Simulation summary

Formula  Symmetry  Method  Magnetic moment per formula unit [μB]
Mo2SF  P-6m2  GGA-PBE  0.00